Crystal; Space group; Case; Theory; Remark; Result
tetragonal Ni2CaGeAs; I4mm; -; r2SCAN; -; K_0 98 GPa
orthorhombic LiCO2Br; Pmmn; -; r²SCAN+rVV10; -; "m*_DOS,h 11 mₑ; effective density of states in the valence band at 300 K 9.3e+20 cm^-3; ΔE(VB1–VB2) 0.00 eV"
monoclinic InAu6Cu2; C2/m; -; r2SCAN; metallic, and in good metals electrons carry most of the heat; "bulk/shear modulus ratio 6.44; longitudinal elastic wave velocity (v_l) 3.14 km s⁻¹; speed of sound (transverse waves) 1.13 km s⁻¹; average speed of sound 1.28 km s⁻¹; θ_D 149 K; theoretical minimum κ_L 0.46 W/(m·K)"
cubic Al4Pd7NiHf4; P-43m; -; r²SCAN+rVV10; -; mean atomic volume 16 Å³/atom
tetragonal NiFeZrSi2; I-4m2; (100) face, 7.4 Å film; HSE06; doubtful: it includes the strain energy of another functional's geometry; γ_surf 2.8 J/m²
tetragonal ZnAu3Mg2; P4/mmm; (110) face, ZnAu3Mg2 termination above ZnAu3Mg2; r2SCAN; -; isotropic part of the surface stress tensor (positive for tension) 2.0 N/m
tetragonal InMgYS4; P4122; (211) face; r²SCAN+rVV10; -; γ_surf 0.8 J/m²
triclinic C7H8N2O2; P-1; -; r²SCAN+D3(BJ); -; hole conductivity effective mass (directional harmonic mean) 2.994 mₑ
orthorhombic V2NbCaN5; Cmcm; double counting: fixed, bands: r2scan, kelvin: 600; r²SCAN+DMFT at 600 K with a fixed double counting, paramagnetic; -; "DMFT-calculated electronic gap of the paramagnet 0.0 eV; correlation-induced mass enhancement calculated with DMFT 1.34; DMFT electronic specific heat coefficient per formula unit 22.2 mJ/(mol K²); largest PM-state long-lived site magnetic moment along one axis calculated with DMFT 0.32 μB; largest unscreened (instantaneous) local moment along one axis within DMFT 1.65 μB"
rhombohedral ordered RuSe0.5S1.5; R-3; (10-11) face; r²SCAN+rVV10; -; γ_surf 1.4 J/m²
NbMoO4; Cmmm; double counting: fixed, kelvin: 600; r²SCAN+DMFT at 600 K with a fixed double counting, paramagnetic; -; "DMFT-calculated electronic gap of the paramagnet 0.0 eV; largest PM-state long-lived site magnetic moment along one axis calculated with DMFT 2.44 μB; largest unscreened (instantaneous) local moment along one axis within DMFT 2.69 μB"
monoclinic Ga2BaGe2O8; P21/c; F on the O site, site 4e at 0.43 0.19 0.57; r²SCAN with HSE06 band edges; -; "ZPL (h⁺ capture at q = -1) 3.47 eV; relaxation energy for hole capture in charge state -1 2.18 eV; full width at half maximum of the emission band at 300 K for hole capture at charge -1 0.83 eV"